DFT results

Crystal, Space group, Functional, E above hull [meV per atom], Cohesive energy of the solid [eV per atom], Density of states at the Fermi level [per eV per atom], Unrenormalised electronic heat capacity coefficient [mJ/(mol K²)], D_calc [g/cm^3], Formation energy per atom including spin-orbit coupling [eV per atom]
La2Ir3PtSb4, P-4m2, r2SCAN, 42, 5.32, 0.58, 13.7, 11.5, -0.789